First-principles data

compound & symmetry & method & remark & result \\
\hline
monoclinic Al1 O3 V1 & P2$_{1}$/m, no. 11 & r²SCAN & not the ground state & volume of the conventional unit cell 108.1 Å³; number of formula units Z 2; volume per atom 10.81 Å³ \\
Hf4Ni3Pd9 & P-6m2 & r²SCAN & - & volume of the conventional unit cell (16 atoms) 241.0 Å³ \\
Ruddlesden-Popper Sr2ZrO4 & I4/mmm & r2SCAN+rVV10 & - & volume of the conventional unit cell (Z = 2) 214.8 Å³ \\
orthorhombic Hf3 S8 Ti1 & Pmm2, no. 25 & MACE-MPA-0 (machine-learned potential) & - & volume of the conventional unit cell 311.8 Å³; number of formula units Z 1; volume per atom 25.98 Å³ \\